r²SCAN+D3(BJ)-ATM predicts that CsClF2 in Pnnm has a unit cell volume of 205.7 Å³ and a number of atoms in the cell of 8.
PBEsol predicts that SrNbAsO2 in P4/mmm has a unit cell volume of 85.42 Å³ and a number of formula units Z of 1.
MACE-MPA-0 (machine-learned potential) predicts that MgSnP2O8 in C2/m has a unit cell volume (24 atoms) of 287.3 Å³.
r2SCAN predicts that TmPt9Sn2 in P-3m1 has a unit cell volume (Z = 1) of 197.0 Å³.
PBEsol predicts that ScGa3O6 in Cm has a unit cell volume of 223.4 Å³, a number of formula units Z of 2 and a volume per atom of 11.17 Å³.
PBE gives WTeO6 in I4/m a unit cell volume (16 atoms) of 216.0 Å³.
r2SCAN predicts that Te8Se in C2 has a unit cell volume of 643.1 Å³ and a number of formula units Z of 2.
r2SCAN predicts that Dy2YPbB in P4/mmm has a unit cell volume of 127.0 Å³, a number of atoms in the cell of 5 and a volume per atom of 25.39 Å³.
PBEsol gives Pb2IrBiO6 in R-3 a unit cell volume (hexagonal axes, 30 atoms) of 429.6 Å³.
PBEsol gives MgZn3Te3Se in Amm2 a unit cell volume of 444.1 Å³ and a number of formula units Z of 2.
PET-OMAD-S+D3(BJ) (machine-learned potential) predicts that InPS2Te2 in C2 (remark: doubtful: it relaxed to a cell whose proportions differ from the given one's by over 8%) has a unit cell volume (12 atoms) of 319.8 Å³.
PBE predicts that W4MnSi in P4/mcc has a unit cell volume of 176.3 Å³ and a number of atoms in the cell of 12.
PBEsol predicts that Cu2ZnSnS4 in Pmn2_1 has a unit cell volume (16 atoms) of 311.8 Å³.
PBEsol predicts that MgCdZn2Te4 in Pm has a unit cell volume of 246.4 Å³ and a number of formula units Z of 1.
RPBE gives KIn3 in Fm-3m a unit cell volume of 510.9 Å³ and a number of atoms in the cell of 16.
PBE gives Li2PdO2 in Immm a unit cell volume of 106.3 Å³ and a number of formula units Z of 2.
r2SCAN predicts that AgIn(BF4)2 in P-3 has a unit cell volume (Z = 1) of 179.8 Å³.
r²SCAN+U gives Mn2SiO5 in Pnnm a unit cell volume of 389.4 Å³ and a number of atoms in the cell of 32.
PBEsol predicts that xenotime YPO4 has a unit cell volume of 284.6 Å³, a number of formula units Z of 4 and a volume per atom of 11.86 Å³.
EAM (force field) gives Ag4Au4Al in Cm a unit cell volume of 302.0 Å³ and a number of atoms in the cell of 18.
r2SCAN gives lautite (CuAsS) a unit cell volume of 231.0 Å³ and a number of formula units Z of 4.
r2SCAN predicts that NiAs-type SnCu has a unit cell volume (4 atoms) of 74.40 Å³.
r2SCAN predicts that Y2CdAg in Fm-3m has a unit cell volume of 400.3 Å³ and a number of atoms in the cell of 16.
r2SCAN gives KCa4P2Br3 in R-3m a unit cell volume (hexagonal axes) of 853.8 Å³ and a number of atoms in the cell of 30.
HSE06 gives In4SnO8 in C2/m a unit cell volume of 374.4 Å³ and a number of atoms in the cell of 26.
vdW-DF2 predicts that LiBa4Ga5Se12 in P-42_1c has a unit cell volume of 1353 Å³ and a number of atoms in the cell of 44.
PBEsol gives langasite-type Sr3Ga3TaSi2O14 a unit cell volume (Z = 1) of 301.1 Å³ and a volume per atom of 13.09 Å³.
r2SCAN gives CaNi4O6 in Cmcm a unit cell volume of 427.7 Å³ and a number of formula units Z of 4.
PBEsol gives Sr2PdHgO4 in P4/mmm a unit cell volume (8 atoms) of 141.5 Å³ and a volume per atom of 17.69 Å³.
PBEsol gives AlLa in Pm-3m a unit cell volume (2 atoms) of 52.82 Å³ and a volume per atom of 26.41 Å³.
r²SCAN-L predicts that YP2 in P6/mmm has a unit cell volume (Z = 1) of 56.08 Å³.
LDA predicts that CdHgV2O7 in C2 has a unit cell volume of 298.7 Å³ and a number of formula units Z of 2.